When tetragonal Fe-Al-Sn compound Fe6AlSn (P4/mmm) is calculated with r2SCAN meta-GGA, the formation energy is -0.02 eV/atom.

When ZnRh2NiC (P4/mmm) is calculated with HSE06 hybrid DFT, the formation energy is -0.24 eV/atom.

We ran r2SCAN meta-GGA on monoclinic Ba2 Ge4 O13 Y2 (C2/c) and found that its formation energy is -2.70 eV/atom.

We ran r2SCAN meta-GGA on rhombohedral Cd1 S2 Se3 Zn4 (R3m) and found that its formation energy is -0.86 eV/atom.

When triclinic Y3Al2Ge4 (yttrium aluminum germanide) (P-1) is calculated with r2SCAN meta-GGA, the formation energy is -0.63 eV/atom.

When TaV2C (Cmcm) is calculated with r2SCAN meta-GGA, the formation energy is -0.44 eV/atom.

We ran DFT (PBEsol) on RbScS2 (P63/mmc) and found that its formation energy is -1.77 eV/atom.

We ran SCAN on tetragonal La1 N1 Rh2 Si2 (I4/mmm) (remark: doubtful: it includes the strain energy of another functional's geometry) and found that its formation energy is -1.32 eV/atom.